Calculated properties

We ran PBEsol on Al6AsN5 (P31m, #157) and found that its cell volume is 143.2 Å³ and its number of atoms in the cell is 12.

When C2Mo3N2Ti5 (C2, #5) is calculated with optPBE-vdW, the cell volume (24 atoms) is 308.7 Å³ and the volume per atom is 12.86 Å³.

When ZrTiVN3 (P3m1) is calculated with PBEsol, the cell volume (6 atoms) is 59.04 Å³.

We ran HSE06 on BaFe2O6 (P-31m, #162) (remark: not the ground state) and found that its cell volume is 119.6 Å³, its number of atoms in the cell is 9 and its volume per atom is 13.29 Å³.

When Li2O6OsSr (Fm-3m, #225) is calculated with PBEsol, the cell volume (Z = 4) is 602.7 Å³.

When Ag3FSe (R3, #146) is calculated with PBEsol+D3 (remark: doubtful: it relaxed to a cell whose proportions differ from the given one's by over 8%), the cell volume (hexagonal axes) is 269.0 Å³ and the number of formula units Z is 3.

When PdRh4Pt3Ag4 (Cm) is calculated with PBEsol, the cell volume (Z = 2) is 358.0 Å³ and the volume per atom is 14.92 Å³.

We ran r²SCAN on Fe2Ni3 (I4/mmm, #139) and found that its cell volume (Z = 2) is 110.0 Å³.